{"formula": "Rh3Cu6InSn2", "sg": "C2/m", "xc": "optPBE-vdW", "cell volume V (24 atoms) [Å³]": 357.8}
{"formula": "FrTl2TaO4", "sg": "I-42m", "xc": "PET-MAD-S 1.6 (machine-learned potential)", "cell volume V (Z = 2) [Å³]": 366.0}
{"formula": "Mo2Ru2CN", "sg": "Imm2", "xc": "PBEsol", "cell volume V (12 atoms) [Å³]": 139.7, "volume per atom [Å³]": 11.65}
{"formula": "Ga4Si2TeSe", "sg": "I-4", "xc": "HSE06", "cell volume V [Å³]": 393.0, "number of formula units Z": 2}
{"formula": "B8P3N5", "sg": "Cm", "xc": "PBEsol", "cell volume V [Å³]": 253.9, "number of atoms in the cell": 32}
{"formula": "Fe2V4O13", "sg": "C2/m", "xc": "r²SCAN+U", "cell volume V (38 atoms) [Å³]": 812.4}
{"formula": "SnNbF6", "sg": "Cmce", "xc": "r²SCAN+rVV10", "cell volume V (Z = 8) [Å³]": 853.8}
{"formula": "LiAlBr4", "sg": "I-4", "xc": "r²SCAN", "cell volume V [Å³]": 383.0, "number of atoms in the cell": 12}